- LuScFe8B2 (#191): DFT (r2SCAN) (remark: the magnetic order is undecided) total magnetization per formula unit 0.00 μB
- V4IrGaC2 (#187): DFT (r2SCAN) net moment per formula unit 0.00 μB
- La2Cu2Ag (#65): DFT (LDA) total magnetization per formula unit 0.00 μB
- CsCl-type ThAs: DFT (PBE) total spin moment 0.00 μB per formula unit
- HoNbB4 (Pbam): DFT (r2SCAN) (remark: 4f moments left out) total spin moment 0.00 μB/formula unit
- tetragonal Heusler FeRh2Sn: revTPSS (remark: not the ground state) net moment per formula unit 0.00 μB
- VBO4 (#82): DFT (r2SCAN) net moment 0.00 μB/formula unit
- Nb2SbO6F (#74): DFT (r2SCAN) magnetic moment 0.00 μB/formula unit